{"formula": "Zn0.4375Mg0.5625Se/CdS0.8125Se0.1875 on InP(110)", "xc": "HSE06 + spin-orbit coupling", "electron barrier from the first layer into the second [eV]": -0.830, "hole barrier from the first layer into the second [eV]": -0.043, "computed first layer's gap [eV]": 2.787, "computed second layer's gap [eV]": 1.914}
{"formula": "InxGa1−xP (x = 0.9375)/In0.75Al0.25As0.9375P0.0625 on a (110) InP substrate", "xc": "HSE06 + spin-orbit coupling", "electron barrier from the first layer into the second [eV]": -0.027, "hole barrier from the first layer into the second [eV]": -0.367, "computed first layer's gap [eV]": 1.351, "computed second layer's gap [eV]": 0.957}
{"formula": "AlxGa1−xAs (x = 0.625)/AlAs1−xPx (x = 0.1875) on a (001) GaAs substrate", "xc": "HSE06 + spin-orbit coupling", "electron barrier from the first layer into the second [eV]": -0.290, "hole barrier from the first layer into the second [eV]": 0.294, "computed first layer's gap [eV]": 1.955, "computed second layer's gap [eV]": 1.959}
{"formula": "β-Al0.5In0.25Ga1.25O3/β-Ga2O3 on a (−201) β-Ga2O3 substrate", "xc": "a dielectric-dependent hybrid + spin-orbit coupling", "electron barrier from the first layer into the second [eV]": -0.281, "computed first layer's gap [eV]": 5.18, "computed second layer's gap [eV]": 5.05}